First-principles data

r2SCAN+U gives AgCrF5 in Pmmm a unit cell volume (Z = 1) of 97.65 Å³. DFT-PBEsol predicts that LiAg2Ge in Fm-3m has a unit cell volume (16 atoms) of 250.8 Å³.